Calculated properties

Calculations on monoclinic Pb3CGe2 (Cm, No. 8) with DFT-r2SCAN yield a unit cell volume of 653.6 Å³ and a number of formula units Z of 4.
With DFT-r2SCAN, we obtain for NbW2Mo3 (Cmm2) a unit cell volume of 193.3 Å³ and a number of formula units Z of 2.
Calculations on CdZnS2 (F-43m) with DFT-r2SCAN yield a unit cell volume of 1435 Å³ and a number of formula units Z of 16.
With DFT (LDA), we obtain for monoclinic Hg2Pb2AsP2Sb (C2, No. 5) a unit cell volume (16 atoms) of 462.8 Å³.
With r2SCAN+rVV10, we obtain for tetragonal BaPbF4 (P4/mmm, No. 123) a unit cell volume of 109.4 Å³ and a number of atoms in the cell of 6.
With DFT-r2SCAN, we obtain for orthorhombic MgCuAs (Pmmm, No. 47) a unit cell volume (Z = 8) of 420.7 Å³.
Calculations on monoclinic Sn2CdSeTe2 (P2_1/m, No. 11) with MACE-MPA-0 (machine-learned potential) yield a unit cell volume (Z = 2) of 357.0 Å³.
Calculations on rhombohedral Na2PbGeCl6 (R3, No. 146) with vdW-DF3-opt2 yield a unit cell volume (hexagonal axes) of 801.4 Å³, a number of formula units Z of 3 and a volume per atom of 26.71 Å³.
Calculations on orthorhombic Ho2DyMn (Pnma, No. 62) with DFT-PBE yield a unit cell volume (16 atoms) of 421.4 Å³.
With DFT-PBEsol, we obtain for Sn4Se3S2 (Cm) a unit cell volume of 460.1 Å³, a number of formula units Z of 2 and a volume per atom of 25.56 Å³.
Calculations on TiNi2 (Immm) with BEEF-vdW yield a unit cell volume of 75.75 Å³ and a number of formula units Z of 2.
With DFT-PBEsol, we obtain for orthorhombic Rh5Ni3 (Cmmm, No. 65) a unit cell volume of 199.6 Å³ and a number of formula units Z of 2.